Q: What does r2SCAN with HSE06 band edges give for a C-for-O substitution in triclinic CaSi2O5 (most favourable growth environment for this defect, position 2i, (x, y, z) = (0.07, 0.2, 0.39)) (remark: further charges may be stable)?
A: The formation energy with Fermi level at valence band top (charge +4) is -4.25 eV, the formation energy with Fermi level at valence band top (charge +3) is -2.90 eV, the formation energy with Fermi level at valence band top (charge +1) is 1.98 eV, the formation energy with Fermi level at valence band top (charge 0) is 4.22 eV and the formation energy with Fermi level at valence band top (charge -1) is 7.71 eV.

Q: What does r2SCAN+rVV10 with HSE06 band edges give for a Co-for-Mg substitution in rhombohedral magnesium aluminum selenide MgAl2Se4 in R-3m, rhombohedral (growth conditions giving the lowest defect formation energy)?
A: The formation energy with Fermi level at valence band top (charge +2) is -0.03 eV, the formation energy with Fermi level at valence band top (charge +1) is -0.36 eV, the formation energy with Fermi level at valence band top (charge 0) is 0.28 eV and the formation energy with Fermi level at valence band top (charge -1) is 2.23 eV.

Task: estimate the r2SCAN with HSE06 band edges result for a Tb-for-Y substitution in hexagonal Y3CuGeSe7 in P63, hexagonal (growth conditions giving the lowest defect formation energy).
Answer: formation energy with Fermi level at valence band top (charge +1) -0.01 eV and formation energy with Fermi level at valence band top (charge 0) 0.01 eV

Q: What does r2SCAN with HSE06 band edges give for a missing K atom in scheelite-type KIO4 (atomic chemical potentials pinned by the products of host decomposition) (remark: further charges may be stable)?
A: The formation energy with Fermi level at valence band top (charge 0) is 2.46 eV and the formation energy with Fermi level at valence band top (charge -1) is 4.27 eV.

Q: What does r2SCAN with HSE06 band edges give for a Ni-for-Zn substitution in orthorhombic ordered Cd0.25Zn0.75O in Pmn21, orthorhombic (at (0, 0.82, 0.5) on Wyckoff site 2a, growth optimized to form this defect) (remark: further charges may be stable)?
A: The formation energy with Fermi level at valence band top (charge +1) is -0.76 eV and the formation energy with Fermi level at valence band top (charge 0) is 0.66 eV.

Task: estimate the r2SCAN with HSE06 band edges result for a missing Si atom in tetragonal ordered ZnSn0.5Si0.5P2 in I-4, tetragonal (growth conditions giving the lowest defect formation energy) (remark: further charges may be stable).
Answer: formation energy with Fermi level at valence band top (charge -4) 9.44 eV

Task: estimate the r2SCAN with HSE06 band edges result for P on N's site in Ca3N2 in R-3c (in the growth that favours it most).
Answer: formation energy with Fermi level at valence band top (charge +2) 1.60 eV, formation energy with Fermi level at valence band top (charge +1) 1.24 eV and formation energy with Fermi level at valence band top (charge 0) 1.46 eV

Q: What does r2SCAN with HSE06 band edges give for a S-for-O substitution in rhombohedral CoBO3 in R-3c, rhombohedral (atomic chemical potentials pinned by the products of host decomposition)?
A: The formation energy with Fermi level at valence band top (charge 0) is 7.45 eV.

Task: estimate the r2SCAN+rVV10 with HSE06 band edges result for a missing C atom in triclinic C16H17N3O4 in P-1, triclinic (chemical potentials from equilibrium with the compound's decomposition products, position 2i, (x, y, z) = (0.45, 0.74, 0.24)).
Answer: formation energy with Fermi level at valence band top (charge 0) 0.14 eV

Task: estimate the r2SCAN with HSE06 band edges result for Ga on Si's site in zinc-blende GeSi in F-43m (in the growth that favours it most).
Answer: formation energy with Fermi level at valence band top (charge 0) 0.51 eV and formation energy with Fermi level at valence band top (charge -1) 0.55 eV

Task: estimate the r2SCAN with HSE06 band edges result for a La-for-Sr substitution in orthorhombic strontium tin oxide SrSnO3 in Imma, orthorhombic (growth conditions giving the lowest defect formation energy) (remark: further charges may be stable; The perfect crystal gains by a distortion that a defect or a carrier set off in another calculation, so it is probably unstable at 0 K, and these numbers are for the undistorted form).
Answer: formation energy with Fermi level at valence band top (charge +1) -3.07 eV and formation energy with Fermi level at valence band top (charge 0) 0.38 eV

Q: What does r2SCAN+rVV10 with HSE06 band edges give for Cl on O's site in C6H4N4O3Zn in P21/c (site 4e at 0.29 0.55 0.7, in equilibrium with the phases into which the crystal would decompose)?
A: The formation energy with Fermi level at valence band top (charge -1) is 2.82 eV.

Task: estimate the r2SCAN with HSE06 band edges result for a native Al interstitial in hexagonal BaAl2O4 in P63, hexagonal (growth conditions giving the lowest defect formation energy) (remark: further charges may be stable).
Answer: formation energy with Fermi level at valence band top (charge +3) -9.57 eV, formation energy with Fermi level at valence band top (charge 0) 4.07 eV and formation energy with Fermi level at valence band top (charge -1) 9.92 eV

Task: estimate the r2SCAN with HSE06 band edges result for a F-for-O substitution in monoclinic Na4MgTeO6 in C2, monoclinic (4c site (0.24, 0.35, 0.71), most favorable growth conditions for this defect).
Answer: formation energy with Fermi level at valence band top (charge +1) -1.80 eV, formation energy with Fermi level at valence band top (charge 0) 1.53 eV and formation energy with Fermi level at valence band top (charge -1) 5.26 eV

Q: What does r2SCAN+rVV10 with HSE06 band edges give for a Se-on-S antisite defect in monoclinic K2ThSeS2 in C2/m, monoclinic (growth conditions giving the lowest defect formation energy)?
A: The formation energy with Fermi level at valence band top (charge 0) is 0.02 eV.

Task: estimate the r2SCAN with HSE06 band edges result for interstitial H in CoP2 in P21/c (in the growth that favours it most).
Answer: formation energy with Fermi level at valence band top (charge +1) 1.08 eV and formation energy with Fermi level at valence band top (charge 0) 1.83 eV